r2SCAN with spin–orbit coupling gives C11H16O6 [#4] a r2SCAN band gap with spin-orbit coupling of 4.69 eV. r2SCAN with spin–orbit coupling gives Ca4SiN4 [#14] a r2SCAN band gap with spin-orbit coupling of 1.85 eV. r2SCAN with spin–orbit coupling gives Cs2AgI5 [#69] a r2SCAN band gap with spin-orbit coupling of 1.28 eV. r2SCAN with spin–orbit coupling predicts that RbPbI2F [P4/mmm] has a r2SCAN band gap with spin-orbit coupling of 0.79 eV. r2SCAN with spin–orbit coupling gives K2Bi(CO3)(PO4) [P21/m] a r2SCAN band gap with spin-orbit coupling of 3.64 eV. r2SCAN with spin–orbit coupling predicts that C10H20I8S4 [P-1] has a r2SCAN band gap with spin-orbit coupling of 1.95 eV. r2SCAN with spin–orbit coupling predicts that C6H6F4N2O3 [#4] has a r2SCAN band gap with spin-orbit coupling of 3.46 eV. r2SCAN with spin–orbit coupling predicts that Rb6MgF8 [Fm-3m] has a r2SCAN band gap with spin-orbit coupling of 5.59 eV. r2SCAN with spin–orbit coupling gives CsLuMgSe3 [#63] a r2SCAN band gap with spin-orbit coupling of 2.76 eV. r2SCAN with spin–orbit coupling gives BaSr2S3 [P-3m1] a r2SCAN band gap with spin-orbit coupling of 2.65 eV. r2SCAN with spin–orbit coupling gives C13H19N3S2 [#2] a r2SCAN band gap with spin-orbit coupling of 2.05 eV. r2SCAN with spin–orbit coupling gives Na4Sc3AsS8 [R-3m] a r2SCAN band gap with spin-orbit coupling of 2.09 eV. r2SCAN with spin–orbit coupling gives C12H10N2S2Sn [#2] a r2SCAN band gap with spin-orbit coupling of 2.09 eV. r2SCAN with spin–orbit coupling gives SrZnAsH [#129] a r2SCAN band gap with spin-orbit coupling of 0.89 eV. r2SCAN with spin–orbit coupling gives Cs3NaMg2Pb2 [#6] a r2SCAN band gap with spin-orbit coupling of 0.07 eV.